First-principles data

We ran DFT (r2SCAN) on Cd2SnS4 (I-42m) and found that its bulk modulus B0 is 29 GPa.
We ran r2SCAN+rVV10 on the NbIr(110) [P4/mmm]/ZnS(10-10) [P6_3mc] [4H polytype] interface and found that its minimum interfacial distance is 2.39 Å and its interfacial dipole energy is -0.226 eV.
When TaPNCl7 (P21/c) is calculated with hybrid DFT (HSE06), the calculated minimum direct band gap is 4.42 eV, the calculated band gap in the presence of spin-orbit coupling is 4.35 eV and the calculated lowest direct energy gap with spin–orbit effects is 4.37 eV.
When MgMn4Sn (F-43m) is calculated with DFT-PBEsol, the lowest optical phonon frequency at Γ (imaginary shown as negative) is 87.93 cm-1.
When Cu2SnGeO6 (Pmm2) is calculated with r2SCAN+D3(BJ), the average volume per atom is 11.9 Å^3/atom.
When SrMg3In9 (C2/m) is calculated with DFT (r2SCAN), the E_form is -0.18 eV atom⁻¹.
When CaFeAmO4 (Cmc2_1) is calculated with r2SCAN+U, the magnetization M is 0.86 μB per atom.
We ran r2SCAN+U on Mn7(PO4)6 (P-1) and found that its calculated minimum direct band gap is 0.85 eV.
We ran r2SCAN+U on Ni3Fe6TeO15 (R32) and found that its average volume per atom is 10.3 Å^3/atom.
When NaDyCu2F8 (I422) is calculated with hybrid DFT (HSE06) (remark: 4f moments left out), the maximum absolute local magnetic moment on Cu (atomic-sphere integration) is 0.82 μ_B.
When Ba3AuZn (P2_1/m) is calculated with DFT (r2SCAN), the energy above the ground-state hull is 21 meV per atom, the cohesive energy Ec is 2.59 eV atom⁻¹, the crystallographic density Dx is 5.30 g/cm^3 and the formation enthalpy with spin-orbit coupling is -0.391 eV atom⁻¹.
When AcPuN2I (P2_1/m) is calculated with r2SCAN+rVV10 shifted to the HSE06 gap, the n (λ = 589 nm, E at 13° to c) is 2.47, the n (λ = 589 nm, E at 26° to a) is 2.54 and the refractive index at 589 nm for light polarized at 23° to b is 2.95.